According to r2SCAN, Zr6C5O (space group C2/m, No. 12) has a reflectance at 450 nm of 34 %, a reflectance at 550 nm of 32 %, a reflectance at 633 nm of 29 % and a reflectance at 650 nm of 29 %.

According to r2SCAN, CuMgCa (space group P-62m, No. 189) has a reflectance at 450 nm of 61 %, a reflectance at 550 nm of 73 %, a reflectance at 633 nm of 80 % and a reflectance at 650 nm of 81 %.

At the r2SCAN level, Ru5Zr3Si2 (space group P4/mbm, No. 127) shows a reflectance at 450 nm of 53 %, a reflectance at 550 nm of 53 %, a reflectance at 633 nm of 54 % and a reflectance at 650 nm of 54 %.

At the r2SCAN level, LaPtZn2Ge (space group Imm2) shows a reflectance at 450 nm of 45 %, a reflectance at 550 nm of 47 %, a reflectance at 633 nm of 52 % and a reflectance at 650 nm of 54 %.

According to r²SCAN+rVV10, In2SnBi (space group P4/mmm) has a reflectance at 450 nm of 80 %, a reflectance at 550 nm of 79 %, a reflectance at 633 nm of 77 % and a reflectance at 650 nm of 77 %.

At the r2SCAN level, AlCrSi (space group Fdd2, No. 43) shows a reflectance at 450 nm of 42 %, a reflectance at 550 nm of 42 %, a reflectance at 633 nm of 45 % and a reflectance at 650 nm of 45 %.

At the r2SCAN level, PtTi3C (space group Imma, No. 74) shows a reflectance at 450 nm of 46 %, a reflectance at 550 nm of 46 %, a reflectance at 633 nm of 47 % and a reflectance at 650 nm of 46 %.

According to r2SCAN, Ni2CaAs2 (space group P4/nmm, No. 129) has a reflectance at 450 nm of 29 %, a reflectance at 550 nm of 44 %, a reflectance at 633 nm of 56 % and a reflectance at 650 nm of 58 %.

At the r2SCAN level, Au5Sr (space group P6/mmm, No. 191) shows a reflectance at 450 nm of 49 %, a reflectance at 550 nm of 62 %, a reflectance at 633 nm of 62 % and a reflectance at 650 nm of 61 %.

According to r2SCAN, MoHf2Sb (space group P4/mmm, No. 123) has a reflectance at 450 nm of 51 %, a reflectance at 550 nm of 51 %, a reflectance at 633 nm of 50 % and a reflectance at 650 nm of 50 %.

At the r2SCAN level, ZrAg2Zn (space group P4mm) shows a reflectance at 450 nm of 49 %, a reflectance at 550 nm of 58 %, a reflectance at 633 nm of 64 % and a reflectance at 650 nm of 65 %.

According to r2SCAN, HfZrTa2Si2 (space group I4mm) has a reflectance at 450 nm of 50 %, a reflectance at 550 nm of 53 %, a reflectance at 633 nm of 54 % and a reflectance at 650 nm of 54 %.

According to r2SCAN, In2Pt4YLa (space group P-6m2, No. 187) has a reflectance at 450 nm of 43 %, a reflectance at 550 nm of 46 %, a reflectance at 633 nm of 54 % and a reflectance at 650 nm of 56 %.

At the r2SCAN level, Cr4TaSc (space group F-43m, No. 216) shows a reflectance at 450 nm of 61 %, a reflectance at 550 nm of 66 %, a reflectance at 633 nm of 69 % and a reflectance at 650 nm of 70 %.

According to r2SCAN, Pt2TbGe2 (space group P4/nmm, No. 129) has a reflectance at 450 nm of 39 %, a reflectance at 550 nm of 45 %, a reflectance at 633 nm of 55 % and a reflectance at 650 nm of 56 %.

According to r2SCAN, InNi3Y3 (space group Cmcm, No. 63) has a reflectance at 450 nm of 53 %, a reflectance at 550 nm of 55 %, a reflectance at 633 nm of 56 % and a reflectance at 650 nm of 56 %.

At the r2SCAN level, Zr4CuC2N (space group R-3m) shows a reflectance at 450 nm of 44 %, a reflectance at 550 nm of 50 %, a reflectance at 633 nm of 48 % and a reflectance at 650 nm of 47 %.

At the r2SCAN level, TiRh8Sn2 (space group Immm) shows a reflectance at 450 nm of 65 %, a reflectance at 550 nm of 63 %, a reflectance at 633 nm of 67 % and a reflectance at 650 nm of 67 %.

According to r2SCAN, Sn6Ag3Sr2 (space group P-62m, No. 189) has a reflectance at 450 nm of 62 %, a reflectance at 550 nm of 58 %, a reflectance at 633 nm of 65 % and a reflectance at 650 nm of 65 %.

At the r2SCAN level, AlB2-type niobium diboride shows a reflectance at 450 nm of 63 %, a reflectance at 550 nm of 72 %, a reflectance at 633 nm of 69 % and a reflectance at 650 nm of 69 %.

According to r2SCAN, Ga2Zr5Si2 (space group Cmce, No. 64) has a reflectance at 450 nm of 48 %, a reflectance at 550 nm of 50 %, a reflectance at 633 nm of 50 % and a reflectance at 650 nm of 50 %.

According to r2SCAN, Sn2Ru2SrB (space group P4/mmm, No. 123) has a reflectance at 450 nm of 43 %, a reflectance at 550 nm of 40 %, a reflectance at 633 nm of 42 % and a reflectance at 650 nm of 43 %.

At the r2SCAN level, Sn2RuLa (space group Cmcm, No. 63) shows a reflectance at 450 nm of 47 %, a reflectance at 550 nm of 51 %, a reflectance at 633 nm of 50 % and a reflectance at 650 nm of 50 %.

At the r2SCAN level, RhMo2V5 (space group I4/mmm, No. 139) shows a reflectance at 450 nm of 56 %, a reflectance at 550 nm of 58 %, a reflectance at 633 nm of 64 % and a reflectance at 650 nm of 64 %.